Ag2AlF5 (space group Immm) (at 300 K) was studied in r2SCAN, where its cubic-to-harmonic force ratio in percent at classical thermal displacements equals 19, its percent of heat-carrying phonon scattering due to four-phonon processes equals 20 and its wave-like tunneling share of κL in percent equals 19.
Within r2SCAN with HSE06 band edges, the point defect La_Sr in SrMgB2O5 (space group P2_1/c, #14) (in the growth that favours it most) is found to have a defect formation energy E^f for a mid-gap Fermi level of -0.43 eV.
CaSnI4 (space group C2/m, #12) was studied in r2SCAN+rVV10, where its electron effective mass m* (in-plane) equals 0.35 m₀, its electron density-of-states effective mass equals 0.57 m₀, its effective density of states in the conduction band at 300 K equals 1.1e+19 cm⁻³, its energy offset of the second conduction band from the first equals 0.59 eV, its valence-band hole effective mass equals 0.76 m₀ and its in-plane effective mass of holes equals 0.70 m₀.
Hf2CdN (space group P6_3/mmc, #194) was studied in Ziman's formula (on r2SCAN's electron-phonon coupling, with PBEsol's spin-orbit correction), where its temperature coefficient of the phonon-limited resistivity at 300 K (r2SCAN, with any spin-orbit correction) equals 0.379 % per K.
Within r2SCAN, NaLi2Bi3S6 (space group C2/m, #12) is found to have a magnitude of CQ(Li) of 0.026 MHz and a highest Li NQR frequency of 0.014 MHz.
Within r2SCAN, InAlTe3 (space group P2_1/m, #11) (on the lattice of BiAlTe3) is found to have a min. optical phonon freq. at Γ (imag. as negative) of 18.87 cm-1.
Mg3Rh4Ge (space group I4/mmm) was studied in r2SCAN, where its plasma frequency ωp equals 5.75 eV, its Fermi-surface rms average of vF equals 7.57 ×10⁵ m/s, its ρλ equals 11.9 ×10⁻¹⁶ Ω m², its ħω_p,min equals 5.35 eV, its Drude plasma energy (maximum over directions) equals 5.93 eV and its product of bulk resistivity and mean free path (ρ0λ) along the optimal axis equals 11.0 ×10⁻¹⁶ Ω m².
Zr2Pt2GaAs (space group I-42d, #122) was studied in PBEsol, where its C13 equals 123.7 GPa, its C33 equals 207.0 GPa, its C44 equals 69.38 GPa, its ν_VRH equals 0.333, its longitudinal sound velocity vl (polycrystalline) equals 4.715 km/s and its transverse acoustic velocity vT in polycrystalline form equals 2.360 km/s.